Computed values

Task: estimate the r2SCAN result for BaHf(PO4)2 in P-3 (at 300 K).
Answer: phonon frequency below which 50% of the heat is carried for a grain size of 100 nm 72 cm-1 and phonon frequency below which 90% of the heat is carried for a grain size of 100 nm 320 cm-1

Q: What does r2SCAN+rVV10 shifted to the HSE06 gap give for SmYS2Br2 in No. 25?
A: The refractive index n (λ → ∞) is 2.12, the electronic dielectric constant is 4.49, the index of refraction n for 589 nm light is 2.21, the zero-frequency electronic birefringence Δn(0) is 0.115, the birefringence at 589 nm is 0.153 and the νd is 17.

Q: What does r2SCAN give for tetragonal PbTiO3 (-1% uniaxial strain parallel to [100])?
A: The energy difference ΔE with respect to the unstrained lattice is 0.530 meV atom⁻¹ and the σ_uniaxial (tensile > 0) is -1.278 GPa.

Task: estimate the r2SCAN+rVV10 with HSE06 band edges result for H at an interstitial site in Se2S in No. 5 (growth conditions most conducive to defect formation).
Answer: E_form at the VBM (q = +1) 0.78 eV, E_form at the VBM (q = 0) 1.38 eV and E_form at the VBM (q = -1) 2.46 eV

Q: What does r2SCAN+rVV10 shifted to the HSE06 gap give for CsTl2NbSe4 in No. 23?
A: The refractive index for 589 nm light polarised parallel to the a-axis is 3.43, the refractive index along the b axis at 589 nm is 3.29 and the refractive index along the c axis at 589 nm is 2.57.

Task: estimate the r2SCAN result for rock salt TmN (600 K).
Answer: frequency ω at which the normalized cumulative κL reaches 50% 116 cm-1 and frequency ω at which the normalized cumulative κL reaches 90% 351 cm-1

Task: estimate the r2SCAN with HSE06 band edges result for an O interstitial in Sr2SnO4 in No. 64 (remark: further charges may be stable).
Answer: ZPL (h⁺ capture at q = -2) 2.84 eV, E_rel (h⁺ capture at q = -2) 1.22 eV, average phonon energy for hole capture in charge state -2 33 meV, lower bound to the Huang-Rhys S factor for hole capture at a centre in charge state -2 37.0, ΔEb (classical, nonradiative hole capture, q = -2) 0.54 eV and photoluminescence peak energy for radiative recombination of a valence-band hole with the defect in charge state -2 1.62 eV

Task: estimate the r2SCAN result for ordered AlP0.25As0.5Sb0.25 in No. 160.
Answer: effective mass of electrons 0.33 mₑ